Calculated properties

According to r2SCAN+D3(BJ), ordered Hf0.5Zr0.5S1.75Se0.25 (space group P3m1) (-1% [0001] uniaxial strain) has a hole eff. mass (directional harmonic avg.) of 0.337 mₑ, a strain energy of 0.342 meV per atom and an applied uniaxial stress (σ > 0 for tension) of -0.406 GPa.

According to PBEsol+D3(BJ), a 2D sheet of Ga6Te2Se3S (space group Cm) (2L) has a hole eff. mass (directional harmonic avg.) of 0.494 mₑ.

According to DFT-LDA, B2NP (space group Pmn21) has a hole eff. mass (directional harmonic avg.) of 0.379 mₑ.

At the DFT-LDA level, ZrSiSe4 (space group I41/amd) shows a hole eff. mass (directional harmonic avg.) of 0.813 mₑ.

At the r2SCAN meta-GGA level, chalcopyrite-type zinc germanium diphosphide (biaxially strained by -1.5% in the (110) plane) shows a hole eff. mass (directional harmonic avg.) of 0.229 mₑ, a strain energy of 5.532 meV per atom and an avg. in-plane stress (+ = tension) of -2.951 GPa. Measurements on unstrained ZnGeP2 (I-42d) find a hole mass of 0.5 m_e (260 to 430 K, transport).

According to DFT (PBEsol), MgCdZnMoO6 (space group R3) has a hole eff. mass (directional harmonic avg.) of 2.083 mₑ, a G_VRH of 62.89 GPa, a modulus of elasticity (Hill average) of 163.2 GPa, a single-crystal elastic constant C11 of 250.9 GPa and a single-crystal elastic constant C12 of 108.7 GPa.

At the MS-PBEl level, Ge2H12B2N2 (space group P21/c) (remark: doubtful) shows a hole eff. mass (directional harmonic avg.) of 2.461 mₑ.

At the r2SCAN meta-GGA level, RbAlSe2O8 (space group P-3m1) (4 GPa) (remark: doubtful) shows a hole eff. mass (directional harmonic avg.) of 2.646 mₑ.

According to r2SCAN meta-GGA, ordered KI1.5Br0.5 (space group C2/m) (remark: doubtful) has a hole eff. mass (directional harmonic avg.) of 2.062 mₑ.

At the TM level, KCN (potassium cyanide) (space group R3m) (5 GPa) shows a hole eff. mass (directional harmonic avg.) of 3.404 mₑ.

According to DFT (PBEsol), the calcium tin nitride CaSnN2 (space group R-3m) has a hole eff. mass (directional harmonic avg.) of 0.475 mₑ, a G_VRH of 97.93 GPa, a modulus of elasticity (Hill average) of 242.1 GPa, a single-crystal elastic constant C11 of 301.3 GPa and a single-crystal elastic constant C12 of 97.31 GPa.

At the r2SCAN meta-GGA level, K3AlP2 (space group Ibam) shows a hole eff. mass (directional harmonic avg.) of 1.102 mₑ.

According to r2SCAN meta-GGA, ordered Cd0.75Zn0.25S0.5Te0.5 (space group P3m1) has a hole eff. mass (directional harmonic avg.) of 0.317 mₑ, a G_VRH of 17.23 GPa, a modulus of elasticity (Hill average) of 46.49 GPa, a single-crystal elastic constant C11 of 76.10 GPa and a single-crystal elastic constant C12 of 40.23 GPa.

According to r2SCAN meta-GGA, K2PbSeSO8 (space group R3m) has a hole eff. mass (directional harmonic avg.) of 2.967 mₑ and a maximum zone-centre vibrational frequency of the computational cell of 1118 cm^-1.

At the DFT-LDA level, Rb3Cl2Br (space group P-3m1) (remark: doubtful) shows a hole eff. mass (directional harmonic avg.) of 1.991 mₑ.

According to GLLB-SC, InS (indium(II) sulfide) (space group Pnnm) (+1.5% shear deformation between [010] and [001]) has a hole eff. mass (directional harmonic avg.) of 0.608 mₑ.

According to rVV10, C22H15I2O6P (space group P1) (remark: doubtful) has a hole eff. mass (directional harmonic avg.) of 2.164 mₑ.

According to PBEsol+D3(BJ), the sodium lithium sulfide NaLiS (space group F-43m) (remark: doubtful) has a hole eff. mass (directional harmonic avg.) of 0.874 mₑ.

At the DFT-LDA level, R-diniobium pentoxide (+2.4% [001] uniaxial strain) (remark: doubtful) shows a hole eff. mass (directional harmonic avg.) of 1.970 mₑ.

At the rev-vdW-DF2 level, orthorhombic diantimony triselenide (+3% shear deformation between [001] and [010]) shows a hole eff. mass (directional harmonic avg.) of 0.447 mₑ, a strain energy of 1.797 meV per atom and a shear stress of 0.692 GPa.

According to PBEsol+D3(BJ), the thallium indium chloride TlInCl6 (space group C2) ((001) plane strained biaxially by -3.6%, remaining dimensions unchanged) (remark: doubtful) has a hole eff. mass (directional harmonic avg.) of 2.044 mₑ.

At the EV93 level, Ba3GeSe5 (space group I4/mcm) shows a hole eff. mass (directional harmonic avg.) of 0.648 mₑ.

At the HSE06 hybrid DFT level, Cs2AlInC4O12 (space group P-1) (on the lattice of Cs2AlGaC4O12) (remark: doubtful) shows a hole eff. mass (directional harmonic avg.) of 3.782 mₑ.

According to DFT (PBEsol), ordered Mg0.5Hg0.5SiAs1.5P0.5 (space group P1) has a hole eff. mass (directional harmonic avg.) of 0.223 mₑ, a G_VRH of 31.23 GPa, a modulus of elasticity (Hill average) of 81.32 GPa, a polycrystalline Poisson's ratio ν (Hill average) of 0.302 and a polycrystalline longitudinal elastic wave velocity v_l of 4.744 km s⁻¹.

According to r2SCAN meta-GGA, Ba3V2O8 (barium orthovanadate) (space group C2/m) (remark: doubtful: two programs disagree under PBEsol) has a hole eff. mass (directional harmonic avg.) of 2.293 mₑ.

At the HSE06 hybrid DFT level, Mg2YSbO6 (space group R3) (with the lattice vectors of Mg2YBiO6) (remark: doubtful) shows a hole eff. mass (directional harmonic avg.) of 3.323 mₑ.

At the LAK level, Mg2ScSbO6 (space group R3) shows a hole eff. mass (directional harmonic avg.) of 2.683 mₑ.

According to r2SCAN meta-GGA, Zn2Hg3Te5 (space group I-4m2) (remark: doubtful: the gap is so narrow that the bands may be inverted) has a hole eff. mass (directional harmonic avg.) of 0.060 mₑ.

At the DFT (PBEsol) level, Mg2GeO4 (magnesium orthogermanate) (space group Imma) (remark: doubtful) shows a hole eff. mass (directional harmonic avg.) of 2.384 mₑ.

According to DFT (PBEsol), ordered Ge0.75Si0.25 (space group C2/m) (+1.5% [100] uniaxial strain) (remark: doubtful: the gap is so narrow that the bands may be inverted) has a hole eff. mass (directional harmonic avg.) of 0.074 mₑ.

According to r2SCAN+D3(BJ), Sr2SI2 (space group R-3m) has a hole eff. mass (directional harmonic avg.) of 0.710 mₑ, a G_VRH of 10.88 GPa, a modulus of elasticity (Hill average) of 27.35 GPa, a single-crystal elastic constant C11 of 45.75 GPa and a single-crystal elastic constant C12 of 11.83 GPa.

According to r2SCAN+rVV10, C22F14 (tetradecafluoropentacene) (space group C2/m) (remark: doubtful) has a hole eff. mass (directional harmonic avg.) of 1.057 mₑ.